Simulation summary

C1 F1 N2 Nd1 (Cmcm)
functional: HSE06
remark: another spin order may be lower
total magnetic moment: 3.0 μB/formula unit

wurtzite-derived BeCN2
functional: r2SCAN
magnetic moment per formula unit: 0.00 μB

V3Se4 (C2/m)
functional: PBEsol
remark: not the ground state
magnetic moment: 1.91 μB per formula unit

B2 Ta1 W3 (Fmm2)
functional: r2SCAN
magnetic moment: 0.00 μB per formula unit

Fe1 O7 Sb1 Yb2 (Imma)
functional: r²SCAN+U
magnetic moment per formula unit: 2.00 μB

C2 Fe1 Sc1 (Amm2)
functional: HSE06
remark: other calculations of this phase find no net moment
total spin moment: 1.76 μB/formula unit

Ga1 P1 S2 Se2 (P222)
functional: r²SCAN+rVV10
magnetic moment: 0.00 μB per formula unit

Cl5 Na2 Ni1 (I4mm)
functional: HISS
remark: doubtful: it relaxed to a cell whose proportions differ from the given one's by over 8%; another spin order may be lower
magnetic moment: 1.00 μB per formula unit

Al1 La2 O4 (I4/mmm)
functional: r2SCAN
total magnetic moment: 0.00 μB per formula unit

F3 H4 N1 Sn1 (Cm)
functional: HSE06+D3
net moment: 0.00 μB per formula unit

In1 Ni1 Tm1 (P-62m)
functional: r2SCAN
remark: 4f moments left out
total magnetic moment: 0.00 μB per formula unit

Ir4 Si10 Tm5 (P4/mbm)
functional: r2SCAN
remark: 4f moments left out
net magnetic moment: 0.00 μB/formula unit

Au1 Ni9 Sn2 (P4/mmm)
functional: BLYP
remark: another spin order may be lower
net moment: 1.67 μB per formula unit

Al2 Co1 Cu2 (Fmmm)
functional: TM
remark: another spin order may be lower
net magnetic moment: 0.56 μB/formula unit

double perovskite Sr2ZnMoO6 (I4/m)
functional: HSE06
net moment: 0.00 μB per formula unit

Cu3 N3 Nb2 S1 (Pc)
functional: r²SCAN+rVV10
magnetic moment: 0.00 μB/formula unit